First-principles data

Formula & Symmetry & Theory & Result \\
\hline
MoS2Se2W & Cm, monoclinic & MACE-MPA-0+D3(BJ) (machine-learned potential) & unit cell volume 460.3 Å³; number of formula units Z 4 \\
Pb2Ge2Se3Te3 & Cm & GGA-PBE & unit cell volume 588.4 Å³; number of atoms in the cell 20 \\
ScBe2 & P6/mmm & r²SCAN & unit cell volume (Z = 1) 41.40 Å³ \\
Mo3Se4 & R-3 & r²SCAN & unit cell volume (hexagonal axes, 42 atoms) 930.3 Å³ \\
Y3Mg2Cu3 & Cmcm & r²SCAN & unit cell volume (Z = 4) 694.1 Å³ \\
NaO6SiV2 & Cc, monoclinic & r2SCAN+U & unit cell volume (Z = 4) 455.6 Å³ \\
BaNb2O7Rb2 & C2/m, monoclinic & r²SCAN & unit cell volume (24 atoms) 372.0 Å³ \\
BrCs2Hg & Cmcm, orthorhombic & r2SCAN+SOC & unit cell volume (16 atoms) 807.0 Å³ \\